When SnSiGe2 in R3m is calculated with GFN1-xTB (tight binding), the cell volume V (hexagonal axes) is 612.6 Å³, the number of formula units Z is 6 and the volume per atom is 25.52 Å³.
When monoclinic hafnium oxide is calculated with DFT-PBEsol, the cell volume V is 135.4 Å³ and the number of atoms in the cell is 12.